First-principles data

- orthorhombic CoCu3 (#65): r2SCAN meta-GGA orbital moment m_orb of the most strongly magnetic element 0.089 μB, ν_VRH 0.339, polycrystalline P-wave velocity 5.177 km/s, v_t (polycrystal) 2.553 km/s, θ_D^el 378.7 K